| Crystal | Space group | Method | Result |
|---|---|---|---|
| HfMoNi2Si8 | #10 | PBEsol | volume of the unit cell (12 atoms) 176.5 Å³; volume per atom 14.70 Å³ |
| CuIn4SbS8 | #160 | r2SCAN | conventional cell volume (hexagonal axes) 951.3 Å³; number of formula units Z 3; volume per atom 22.65 Å³ |
| Co2WSiGe | #63 | LDA | unit cell volume 248.4 Å³; number of formula units Z 4 |
| ZnPbTe2 | #115 | HSE06 | unit cell volume 149.8 Å³; number of formula units Z 1; volume per atom 37.45 Å³ |
| NiPtO4 | #13 | r²SCAN+rVV10 | cell volume V (12 atoms) 127.3 Å³; volume per atom 10.61 Å³ |
| Sn2HfSiO8 | Cmm2 | r2SCAN | cell volume (24 atoms) 265.1 Å³ |
| behierite (tantalum borate) | - | r²SCAN+rVV10 | cell volume V 211.0 Å³; number of atoms in the cell 24; volume per atom 8.790 Å³ |
| Au6Mn5 | #71 | SevenNet-l3i5 (machine-learned potential) | cell volume (22 atoms) 400.9 Å³ |
| BaCo2N2 | #140 | PBEsol | unit-cell volume 320.4 Å³; number of atoms in the cell 20; volume per atom 16.02 Å³ |
| tin monoxide | #64 | optB86b-vdW | unit-cell volume (16 atoms) 285.0 Å³ |
| ordered Ba0.5Sr0.5Zn2 | #44 | r2SCAN | cell volume (12 atoms) 295.9 Å³; volume per atom 24.66 Å³ |
| MgScIrSn | #216 | PET-OMat-S (machine-learned potential) | unit cell volume (Z = 4) 287.7 Å³ |
| Mg4NiTl | #97 | PET-OMat-S (machine-learned potential) | unit-cell volume (Z = 2) 246.0 Å³; volume per atom 20.50 Å³ |
| Cs2PbMgF6 | Fm-3m | PBE | conventional cell volume 750.8 Å³; number of formula units Z 4 |
| zinc-blende boron phosphide | #216 | HSE06 | unit-cell volume 92.56 Å³; number of atoms in the cell 8 |
| ordered Mg0.25Zn0.75O | #25 | PET-OMat-S (machine-learned potential) | conventional cell volume (8 atoms) 98.81 Å³ |
| Sc4Ti4SiGe3 | #107 | PBEsol | cell volume V 429.3 Å³; number of formula units Z 2 |
| Ti6Si2C | #189 | r²SCAN+SOC | cell volume V (9 atoms) 126.8 Å³ |
| Zr2SnO5 | P21/c | r2SCAN | unit cell volume 427.5 Å³; number of atoms in the cell 32 |
| zinc-blende Si0.5Ge0.5 | #216 | vdW-DF-cx | conventional cell volume 169.9 Å³; number of atoms in the cell 8 |
| Mg3Y | Pm-3m | PET-OMAD-S (machine-learned potential) | volume of the conventional unit cell 99.90 Å³; number of atoms in the cell 4; volume per atom 24.97 Å³ |
| stannite Ag2CdSnSe4 | - | HSE06 | conventional cell volume (16 atoms) 451.8 Å³ |
| yuanjiangite (AuSn) | - | PBEsol | cell volume (Z = 2) 90.23 Å³ |
| ScTi | #51 | PET-OMAD-S (machine-learned potential) | unit-cell volume (Z = 2) 79.28 Å³ |